{"compound": "Si2CP4", "space_group": "Aea2, orthorhombic", "method": "PET-OMat-S (machine-learned potential)", "cell volume (28 atoms) [Å³]": 581.3}
{"compound": "LaO3H3", "space_group": "C2/m, monoclinic", "method": "HSE06", "cell volume (28 atoms) [Å³]": 289.2}